Computed values

compound; space group; method; result; observed
Ba2N2H; C2/c; r2SCAN+D4; density of states within about 0.2 eV of the Fermi energy 0.393 states/eV per atom; -
Tl3As2F9; P-3m1; r2SCAN shifted to the HSE06 gap with spin–orbit coupling; "ordinary index n_o at 589 nm (E ⊥ c) 1.83; refractive index at 589 nm for light polarized along c 1.79"; -
Ba2PtH6; Cmce; r2SCAN; energy offset between the first and second valence bands 0.00 eV; -
geversite (PtSb2); -; PBE0; "isotropic shear modulus 81.3 GPa; Young's modulus of a randomly oriented polycrystal 201 GPa; isotropic Poisson ratio ν 0.237; elastic stiffness c11 271 GPa; elastic stiffness c12 55.3 GPa; elastic stiffness c13 55.3 GPa"; C11 = 260 GPa (pyrite, single crystal, 298 K, ultrasonic pulse-echo), C12 = 68 GPa (pyrite, single crystal, 298 K, ultrasonic pulse-echo)
Sr2Au5Al; I4mm; r2SCAN; "NN Au–Al separation 2.47 angstrom; NN Sr–Au separation 3.28 angstrom"; -
NbZr5N6; P4/mmm; HSE06; ΔH_f -1.71 eV per atom; -
TaNb2C3; C2/m; r2SCAN; C46 48.2 GPa; -
Rb2Po; Fm-3m; r2SCAN+rVV10; "computed lowest direct bandgap 1.97 eV; computed band gap including spin-orbit coupling 1.25 eV"; -